Calculated properties

Co4AgAl5 [P4/mmm] by DFT-PBEsol → ΔH_f -0.5 eV/atom
NaAsSe2 [R-3m] by DFT-r2SCAN → ΔH_f -0.6 eV/atom
NiGaV3Se8 [R3m] by DFT-r2SCAN → ΔH_f -0.8 eV/atom
ordered Sc0.25Ga0.25Al0.5N [Pm] by optB88-vdW → ΔH_f -1.5 eV/atom
ordered Ba0.75Sr0.25HfO3 [Im-3m], non-spin-polarized by DFT-r2SCAN → ΔH_f -3.7 eV/atom
Ti3Cu3SiGe2 [P-62m] by DFT (LDA) → ΔH_f -0.5 eV/atom
Hf4GaAsN2 [P-6m2] by DFT-r2SCAN → ΔH_f -1.3 eV/atom
CaGaAl2 [Pnma] by DFT-PBEsol → ΔH_f -0.3 eV/atom
Bi2S2Te [I4/mmm] by DFT (LDA) → ΔH_f -0.2 eV/atom
Ca2Ni2Ga3 [C2/m] by DFT-r2SCAN → ΔH_f -0.5 eV/atom
PrAs [Fm-3m] by vdW-DF-cx → ΔH_f -1.5 eV/atom [measured: formation enthalpy = -73.4 kcal/mol (NaCl structure)]
RbLu(SeO3)2 [P63mc] by DFT-r2SCAN → ΔH_f -1.9 eV/atom